Computed values

Formula & Symmetry & Theory & Bulk modulus [GPa] \\
\hline
NdCuSn intermetallic & P6₃mc & r²SCAN & 76 \\